BCo$_{3}$Ti in Pm-3m (same cell size and shape as ZrCo$_{3}$B) was studied in BEEF-vdW, where its lowest optical phonon at the zone centre (negative if imaginary) equals 112.5 cm⁻¹.

Within DD-r2SCANH, Cd$_{2}$MgSe$_{3}$ in Imm2 is found to have a calculated smallest direct gap of 2.676 eV.

O$_{4}$PuTa in P2/c was studied in r2SCAN meta-GGA, where its calculated least direct gap equals 0.85 eV and its calculated band gap with spin-orbit coupling equals 0.67 eV.

Within HSE06 hybrid DFT, Ba$_{2}$Nb$_{5}$O$_{9}$ in P4/mmm (biaxially strained by +2.25% in the (100) plane) is found to have a density of states within about 0.4 eV of the Fermi level of 0.114 states/eV per atom, an energy relative to the unstrained cell of 16.68 meV/atom and a mean in-plane stress, positive in tension of 8.437 GPa.

Within r2SCAN+rVV10, Pu$_{2}$Rb$_{3}$S$_{6}$U in C2/m is found to have a magnetisation of 0.44 T.

Within r2SCAN meta-GGA, Sr6HfO8 in Fm-3m (at 300 K) is found to have a frequency below which heat is carried in 100 nm grains (50%) of 77 cm-1 and a frequency below which heat is carried in 100 nm grains (90%) of 195 cm-1.

Ti2Co5NiAl4 in I4/mmm was studied in DFT (PBEsol), where its volume equals 11.8 Å³ per atom.

Cd2OSe in Cmc21 (at 300 K) was studied in r2SCAN meta-GGA, where its median free path (heat carriers) equals 10 nm, its median speed (heat carriers) equals 1.5 km/s and its median lifetime (heat carriers) equals 6.4 ps.

CN$_{4}$Sc$_{5}$ in I4/m was studied in r2SCAN meta-GGA, where its volume equals 11.7 Å³ per atom.

Within r2SCAN meta-GGA, scheelite-type INaO$_{4}$ is found to have a mean on site force constant (Na) of 30 N/m, a mean on site force constant (I) of 958 N/m and a mean on site force constant (O) of 237 N/m.

Within r2SCAN+rVV10, the TaSi$_{2}$(0001)/cubic TaN(100) interface is found to have a work of separation of 2.87 J/m², a shortest distance across of 2.27 Å and a contact potential of 1.22 eV.

V3GaC in Pm-3m, No. 221 was studied in HSE06 hybrid DFT (remark: doubtful), where its lowest optical phonon at the zone centre (negative if imaginary) equals 177.8 cm⁻¹.

Within r2SCAN+SOC, N$_{2}$SeZr$_{2}$ in P6$_{3}$/mmc (remark: The undoped crystal's own electrons and holes change the coefficient by 10 μV/K or more up to 10¹⁸ per cm³ at 600 K and up to 10¹⁹ at 900 K, and the second set's often at heavier doping and lower temperature too. Those values hang on the gap, and on giving electrons and holes the same relaxation time. r2SCAN usually makes a gap too narrow) is found to have a undoped carriers of each sign (300 K) of 3.8e+13 per cm³, a undoped carriers of each sign (600 K) of 7e+16 per cm³ and a undoped carriers of each sign (900 K) of 1.2e+18 per cm³.

As$_{2}$Cs$_{2}$KMn in Ibam was studied in HSE06 hybrid DFT, where its calculated band gap equals 0.00 eV.

Within HSE06 hybrid DFT, the hydrogen–nitrogen complex (H$_{\mathrm{i}}$–N$_{\mathrm{O}}$) in β-Ga$_{2}$O$_{3}$ is found to have a metastable transition level above valence band (+4/+3) of 0.60 eV, a metastable transition level below conduction band (+4/+3) of 3.58 eV, a metastable transition level above valence band (+2/+1) of 1.35 eV, a metastable transition level below conduction band (+2/+1) of 2.84 eV, a metastable transition level above valence band (+1/0) of 0.98 eV and a metastable transition level below conduction band (+1/0) of 3.20 eV.

Within r2SCAN meta-GGA, B$_{4}$MgNi$_{4}$ in P4$_{2}$/n is found to have a unscreened plasma energy of free electrons of 3.72 eV, a least unscreened plasma energy over polarisations of 3.28 eV, a lowest plasmon of 11.23 eV, a plasmonic quality −ε1/ε2 at 633 nm of 0.05, a sunlight absorbed by an opaque piece of 40 % and a daylight through a 10 nm film of 27 %.

Within r2SCAN meta-GGA, GaIr$_{2}$Mn (100) in Fm-3m (top layer half a layer of MnGa, then 2 Ir) is found to have a tensile surface stress averaged over directions of 3.7 N/m.

Within r2SCAN meta-GGA, Na$_{2}$O$_{11}$Sb$_{4}$ (10-11) in R-3c (remark: may be polar) is found to have a surface energy of 1.38 J/m².

ThCr2Si2-type BaCu$_{2}$S$_{2}$ was studied in r2SCAN meta-GGA, where its mean on site force constant (Ba) equals 59 N/m, its mean on site force constant (Cu) equals 40 N/m and its mean on site force constant (S) equals 100 N/m.

Within r2SCAN meta-GGA, Nb2AlC MAX phase in P63/mmc is found to have a lattice constant a of 3.105 Å and a lattice constant c of 13.95 Å. Experimentally, Nb2AlC (P63/mmc) has a = 3.1, c = 13.8 Å (MAX phase).

K4BrCl3 in Cmmm was studied in HSE06 hybrid DFT, where its calculated least direct gap equals 6.09 eV and its calculated band gap with spin-orbit coupling equals 5.99 eV.

Within MS-PBEl, BaO$_{6}$RuSrTi in F-43m is found to have a net magnetic moment of 0.20 μB per atom.

C$_{17}$H$_{17}$BrO$_{3}$ in P-1 was studied in r2SCAN+rVV10, where its hole mass (at 6° from [110]) equals 4.1 m_e and its hole mass (at 11° from [1−10]) equals 7.9 m_e.

HfSi in Cmcm was studied in r2SCAN meta-GGA (remark: metallic, and in good metals electrons carry most of the heat), where its electronic thermal conductivity by Wiedemann Franz at 300 K equals 61 W/(m K), its bulk over shear modulus equals 1.58, its longitudinal sound speed equals 5.40 km/s, its transverse sound speed equals 3.17 km/s, its mean sound speed equals 3.51 km/s, its Debye temperature equals 408 K and its minimum lattice thermal conductivity equals 0.99 W/(m K).

Br$_{5}$RbV in Imm2 was studied in r2SCAN+U+rVV10, where its field gradient Vzz (Rb) equals -4.40 ×10²¹ V/m², its field gradient's asymmetry (Rb) equals 0.03, its quadrupole coupling size (Rb) equals 14.2 MHz, its highest NQR line (Rb) equals 7.10 MHz, its field gradient Vzz (V) equals 11.0 ×10²¹ V/m² and its field gradient's asymmetry (V) equals 0.27.

A carbon atom occupying an oxygen lattice site (C$_{\mathrm{O}}$) in B$_{4}$O$_{7}$Pb in Pmn2$_{1}$ (Wyckoff 4b, (x, y, z) = (0.22, 0.87, 0.32)) was studied in HSE06 hybrid DFT (remark: further charges may be stable), where its transition level above valence band (+4/+2) equals 1.33 eV, its transition level below conduction band (+4/+2) equals 4.30 eV, its transition level above valence band (+2/0) equals 1.79 eV, its transition level below conduction band (+2/0) equals 3.84 eV, its transition level above valence band (0/-1) equals 1.97 eV and its transition level below conduction band (0/-1) equals 3.65 eV.

A nickel atom occupying a cobalt lattice site (Ni$_{\mathrm{Co}}$) in CoSi$_{4}$ in I4/mmm (on 1 of 5 sublattice sites) was studied in DFT (PBEsol), where its substitution energy equals 0.77 eV.

CaZnOS in P63mc was studied in r2SCAN meta-GGA, where its mean electron effective mass equals 0.29 electron masses.

Within HSE06 hybrid DFT, Cs$_{3}$PmS$_{6}$U$_{2}$ in C2/m (remark: 4f levels left out) is found to have a calculated band gap of 0.35 eV.

Eu$_{3}$Ge$_{4}$Ir$_{4}$ in I-43m was studied in r2SCAN meta-GGA, where its electrons per atom (filled shells, Eu 5d) equals 1.7, its band centre from the Fermi level (filled shells, Eu 5d) equals -3.34 eV, its electrons per atom (filled shells, Eu 4f) equals 6.8, its band centre from the Fermi level (filled shells, Eu 4f) equals -0.34 eV, its electrons per atom (filled shells, Ir 5d) equals 8.0 and its band centre from the Fermi level (filled shells, Ir 5d) equals -3.08 eV.

Within r2SCAN+D3(BJ)-ATM, Ta2Nb2Mo3Pt in Pmmm is found to have a volume of 16.5 Å³ per atom.

KHgI3·H2O in Pna21 was studied in r2SCAN+rVV10, where its electron mass (along a) equals 0.32 m_e, its electron mass (along c) equals 0.34 m_e and its electron mass (along b) equals 0.37 m_e.